Simulation summary

Sr2YAlS5 (Cmc21, no. 36) was studied in DFT (r2SCAN), where its r.m.s. amplitude of vibration of aluminum parallel to the a axis at 298 K equals 0.088 angstrom, its rms vibrational amplitude of Al in the b direction at 298 K equals 0.101 angstrom, its √⟨u_c²⟩ of Al at 298 K equals 0.101 angstrom, its r.m.s. amplitude of vibration of sulfur parallel to the a axis at 298 K equals 0.091 angstrom, its rms vibrational amplitude of S in the b direction at 298 K equals 0.102 angstrom and its √⟨u_c²⟩ of S at 298 K equals 0.101 angstrom.
Within DFT (r2SCAN), Ba2CaCu3F14 (C2/c, no. 15) is found to have a mean atoms-in-molecules (AIM) charge on Ba of 1.77 e, a mean atoms-in-molecules (AIM) charge on Ca of 1.71 e, a mean atoms-in-molecules (AIM) charge on Cu of 1.65 e and a mean atoms-in-molecules (AIM) charge on F of -0.73 e.
Within r2SCAN with HSE06 band edges, a lanthanum/Cd2SeTe (001) Schottky contact (remark: this method failed a lab check: a barrier's change between two contacts on one III–V crystal; this method failed a lab check: a barrier's change between two nitrides or other such compounds on Si or Ge) is found to have a Schottky barrier to the conduction band of -0.04 eV and a Schottky barrier to the valence band of 1.14 eV.
Within DFT (r2SCAN), NiRu2 (Cmcm, no. 63) is found to have an electronic density of states at the Fermi level N(EF) of 1.12 per eV per atom.